Computed values

At the isotropic Eliashberg theory in r²SCAN level, CoBe2Si (I4/mmm) shows a Tc obtained from the isotropic Eliashberg equations with the r²SCAN functional of 9.0 K. According to isotropic Eliashberg theory in r²SCAN, fluorite-type rhodium dihydride has a Tc obtained from the isotropic Eliashberg equations with the r²SCAN functional of 0.2 K. At the isotropic Eliashberg theory in r²SCAN level, LiAu8 (I4/mmm) shows a Tc obtained from the isotropic Eliashberg equations with the r²SCAN functional of 0.0 K.